1. La2RhCuB2N2 in P-4m2, No. 115: DFT (r2SCAN) unit cell volume 110.1 Å³, number of formula units Z 1
2. BeZn3O4 in P-4m2, No. 115: DFT (r2SCAN) unit-cell volume 83.14 Å³, number of atoms in the cell 8